Calculated properties

compound & space group & theory & result \\
\hline
Y2Rh2Ge & C2/c & r2SCAN meta-GGA & energy above hull (E_hull) 42 meV atom⁻¹; cohesive energy (E_coh) 5.54 eV atom⁻¹; DOS(EF) 0.65 per eV per atom; unrenormalised electronic heat capacity coefficient 7.60 mJ/(mol K²); crystal density 7.65 g/cm3 \\
LaCuAu & P-6m2 & r2SCAN meta-GGA & energy above hull (E_hull) 5 meV atom⁻¹; cohesive energy (E_coh) 4.35 eV atom⁻¹; DOS(EF) 0.60 per eV per atom; unrenormalised electronic heat capacity coefficient 4.23 mJ/(mol K²); crystal density 9.79 g/cm3; E_form (SOC) -0.620 eV atom⁻¹ \\
ZrTiAs & Pnma & r2SCAN meta-GGA & energy above hull (E_hull) 0.0 meV atom⁻¹; cohesive energy (E_coh) 5.51 eV atom⁻¹; DOS(EF) 0.63 per eV per atom; unrenormalised electronic heat capacity coefficient 4.44 mJ/(mol K²); crystal density 6.68 g/cm3 \\
Y2RuPd & P4/mmm & r2SCAN meta-GGA & energy above hull (E_hull) 43 meV atom⁻¹; cohesive energy (E_coh) 5.28 eV atom⁻¹; DOS(EF) 0.46 per eV per atom; unrenormalised electronic heat capacity coefficient 4.36 mJ/(mol K²); crystal density 7.85 g/cm3 \\